{"formula": "Co2Mo4C(111) slab", "sg": "Fd-3m, cubic", "case": "terminated by 3 Co over 3 Mo", "xc": "DFT (r2SCAN)", "vacuum work function [eV]": 4.46}
{"formula": "ScPdZn", "sg": "Cmcm", "case": "(010) surface, ending in half a plane of Zn over Pd", "xc": "DFT (r2SCAN)", "vacuum work function [eV]": 4.15}
{"formula": "W2TaB(021) slab", "sg": "Cmcm, orthorhombic", "xc": "DFT (r2SCAN)", "vacuum work function [eV]": 4.64}
{"formula": "Ga3Fe2Mn(100) slab", "sg": "Cmmm, orthorhombic", "xc": "DFT (r2SCAN)", "vacuum work function [eV]": 4.61}
{"formula": "InMgDy3(010) slab", "sg": "Cmcm, orthorhombic", "xc": "DFT (r2SCAN)", "vacuum work function [eV]": 3.20}
{"formula": "InSc8S4(101) slab", "sg": "I4/m, tetragonal", "case": "10.3 Å film", "xc": "hybrid DFT (HSE06)", "vacuum work function [eV]": 3.27}
{"formula": "GeVO2(10-11) slab", "sg": "R-3m, rhombohedral", "case": "terminated by O over V", "xc": "DFT (r2SCAN)", "vacuum work function [eV]": 4.95}
{"formula": "Co3Al2B2", "sg": "Cmmm", "case": "(061) surface", "xc": "r2SCAN+rVV10", "vacuum work function [eV]": 4.87}
{"formula": "AgHfSc(001) slab", "sg": "Pnma, orthorhombic", "case": "12.0 Å film", "xc": "DFT (LDA)", "vacuum work function [eV]": 3.23}
{"formula": "Pd3VS(010) slab", "sg": "Cc, monoclinic", "xc": "DFT (r2SCAN)", "vacuum work function [eV]": 5.03}
{"formula": "Nb2W2Mo", "sg": "Fmm2", "case": "(010) surface, 9.0 Å film", "xc": "rev-vdW-DF2", "vacuum work function [eV]": 4.83}
{"formula": "Ru3YSi2(10-10) slab", "sg": "P6/mmm, hexagonal", "case": "terminated by half a layer of Si over YRu", "xc": "DFT (r2SCAN)", "vacuum work function [eV]": 4.50}